Q: What does PET-OMAD-S+D3(BJ) (machine-learned potential) give for ScIn2GaN4 (space group R-3m)?
A: The cell volume (hexagonal axes, 24 atoms) is 268.2 Å³ and the volume per atom is 11.18 Å³.

Q: What does vdW-DF-cx give for SbSeO3F3 (space group P-3, no. 147)?
A: The cell volume is 237.1 Å³, the number of formula units Z is 2 and the volume per atom is 14.82 Å³.

Task: estimate the PBE result for tetragonal Pt2Si.
Answer: cell volume 94.75 Å³, number of atoms in the cell 6 and volume per atom 15.79 Å³

Q: What does r2SCAN give for Mg6RhAg intermetallic (space group I4/mmm, no. 139)?
A: The cell volume (Z = 2) is 306.2 Å³ and the volume per atom is 19.14 Å³.

Task: estimate the r2SCAN result for ZrYO2N (space group C2/c, no. 15).
Answer: cell volume (Z = 16) 1114 Å³

Task: estimate the PBEsol result for HfTiRuZn intermetallic (space group I4/mmm, no. 139).
Answer: cell volume 253.4 Å³ and number of atoms in the cell 16

Task: estimate the r2SCAN+rVV10 result for YTl3Sb2Te6 (space group C2/m, no. 12).
Answer: cell volume (Z = 2) 809.8 Å³ and volume per atom 33.74 Å³

Q: What does r2SCAN give for Nb2Ta2Hf4Si3Ge (space group C2, no. 5)?
A: The cell volume is 428.5 Å³, the number of atoms in the cell is 24 and the volume per atom is 17.85 Å³.

Q: What does PBEsol give for ZrHfAg4Ba2O8 (space group P-1, no. 2)?
A: The cell volume is 283.4 Å³ and the number of formula units Z is 1.

Q: What does r2SCAN+rVV10 give for tantalum sulfide (TaS2) (space group P3m1, no. 156)?
A: The cell volume (6 atoms) is 118.1 Å³ and the volume per atom is 19.69 Å³.

Q: What does r2SCAN give for WFePt2 intermetallic (space group P4/mmm, no. 123)?
A: The cell volume (4 atoms) is 58.42 Å³ and the volume per atom is 14.60 Å³.

Q: What does r2SCAN give for Ti10Sn3Bi3 intermetallic (space group P-62m, no. 189)?
A: The cell volume (16 atoms) is 314.6 Å³.